HSE06 gives O 1s core electrons in rhombohedral perovskite lanthanum gallate a core-electron binding energy (CEBE) measured from the VB top of 526.40 eV. HSE06 predicts that Ba 3d5/2 core electrons in orthorhombic InCu3BaS4 (Ama2) has a core-electron binding energy (CEBE) measured from the VB top of 775.32 eV. r2SCAN predicts that O 1s core electrons in triclinic Ba3Si2B6O16 (P-1) (reference: IrO2, in space group 136) has a core-electron binding energy (CEBE) measured from the VB top of 529.56 eV, a chemical shift of the core level of -0.44 eV, an initial-state component of the XPS chemical shift of -3.34 eV and a core-level shift due to final-state effects of 2.91 eV. HSE06 gives the O 1s core level of Ba6Ni5O15 (R32) a core-electron binding energy (CEBE) measured from the VB top of 526.67 eV. HSE06 predicts that C 1s core electrons in calcite calcium carbonate (R-3c) has a core-electron binding energy (CEBE) measured from the VB top of 286.59 eV. r2SCAN gives Se 3d core electrons in hexagonal ordered InSe0.75S0.25 (P6_3mc) (reference: 2H-NbSe2, in space group 194) a core-electron binding energy (CEBE) measured from the VB top of 53.74 eV, a chemical shift of the core level of 0.64 eV, an initial-state component of the XPS chemical shift of 0.10 eV and a core-level shift due to final-state effects of 0.54 eV. r2SCAN gives S 2p core electrons in monoclinic In6S7 (hexaindium heptasulfide) (P2_1/m) (reference: 2H-TaS2, in space group 194) a core-electron binding energy (CEBE) measured from the VB top of 161.38 eV, a chemical shift of the core level of 0.57 eV, an initial-state component of the XPS chemical shift of 0.34 eV and a core-level shift due to final-state effects of 0.23 eV. HSE06 gives Sr 3d5/2 core electrons in hexagonal GaSr6N5 (P6_3/mcm) a core-electron binding energy (CEBE) measured from the VB top of 130.59 eV. HSE06 predicts that Zr 3d5/2 core electrons in rhombohedral BaZr(BO3)2 (barium zirconium borate) (R-3) has a core-electron binding energy (CEBE) measured from the VB top of 178.51 eV.